Compound & Theory & Total magnetic moment per atom [μB/atom] & expt. \\
\hline
NiAs-type CrTe & DFT (r2SCAN) & 2.00 & saturation moment per atom 1.2 μB \\